{"formula": "Sr₆(O₂)₇", "sg": "P1̄", "xc": "r2SCAN meta-GGA", "remark": "the magnetic order is undecided", "magnetic moment per formula unit [μB]": 0.00}
{"formula": "K₂TaRuO₆", "sg": "Fm3̄m", "xc": "r2SCAN meta-GGA", "remark": "not the ground state; doubtful: the cells may be in different spin or electronic states, so their differences needn't come from the stated change", "net magnetic moment [μB per formula unit]": 2.88}
{"formula": "Cu₂GaTe₃", "sg": "Imm2", "xc": "r2SCAN+rVV10", "magnetic moment [μB/formula unit]": 0.00}
{"formula": "SrFeAl₉", "sg": "P6₃/mmc", "xc": "r2SCAN meta-GGA", "magnetic moment per formula unit [μB]": 0.00}
{"formula": "InSbTe₄", "sg": "C2/m", "xc": "HSE06+D3", "net magnetic moment [μB per formula unit]": 0.00}
{"formula": "Dy₂CuGa₂O₇", "sg": "Pnnm", "xc": "r2SCAN meta-GGA", "remark": "4f moments left out", "magnetic moment [μB/formula unit]": 0.00}
{"formula": "Cs₂LiAlF₆", "sg": "P3̄m1", "xc": "r2SCAN+rVV10", "magnetic moment [μB/formula unit]": 0.00}
{"formula": "MnOs", "sg": "P6̄m2", "xc": "r2SCAN meta-GGA", "net moment per formula unit [μB]": 0.00}
{"formula": "La8Au2In", "sg": "C2/m", "xc": "r2SCAN meta-GGA", "net magnetic moment [μB per formula unit]": 1.93}
{"formula": "IrCdIn", "sg": "Pmmm", "xc": "r2SCAN+rVV10", "magnetic moment per formula unit [μB]": 0.00}
{"formula": "RbNp(PO₄)₂", "sg": "C2/m", "xc": "r2SCAN+U", "net moment [μB/formula unit]": 2.00}
{"formula": "FeAgO₄", "sg": "I4̄", "xc": "optB86b-vdW", "remark": "another spin order may be lower", "magnetic moment [μB per formula unit]": 0.98}
{"formula": "Cu2Ag6Zn3Si2", "sg": "Pmma", "xc": "r2SCAN meta-GGA", "magnetic moment [μB per formula unit]": 0.00}
{"formula": "Zr2MoO6", "sg": "C2/m", "xc": "vdW-DF-C09", "remark": "other calculations of this phase find no net moment", "magnetic moment [μB/formula unit]": 2.00}
{"formula": "Ti₃WO₈", "sg": "Immm", "xc": "vdW-DF2", "remark": "another spin order may be lower", "net moment per formula unit [μB]": 1.12}
{"formula": "MgNi₅As₂", "sg": "P2₁/m", "xc": "r2SCAN meta-GGA", "magnetic moment [μB per formula unit]": 0.00}
{"formula": "CoNi3Sb4", "sg": "Pmma", "xc": "r2SCAN meta-GGA", "net moment [μB/formula unit]": 0.00}
{"formula": "LuCuS2", "sg": "P3m1", "xc": "r2SCANh", "magnetic moment [μB/formula unit]": 0.00}
{"formula": "LiIO₂F₂", "sg": "Pnna", "xc": "r2SCAN meta-GGA", "magnetic moment [μB/formula unit]": 0.00}
{"formula": "TaCo", "sg": "Pm3̄m", "xc": "LDA (VWN)", "total spin moment per formula unit [μB]": 0.00}
{"formula": "monoclinic CuF₂", "sg": "P2₁/c", "xc": "DFT (PBE)", "remark": "in its own antiferromagnetic order", "magnetic moment [μB per formula unit]": 0.00}
{"formula": "MnNi₁₂Sb₃", "sg": "P4/mmm", "xc": "r2SCAN meta-GGA", "total spin moment per formula unit [μB]": 6.49}
{"formula": "KBiHgSe₃", "sg": "Cmcm", "xc": "r2SCAN+rVV10", "net magnetic moment [μB per formula unit]": 0.00}
{"formula": "TiFeBN", "sg": "Cmcm", "xc": "r2SCAN meta-GGA", "net magnetic moment [μB per formula unit]": 1.67}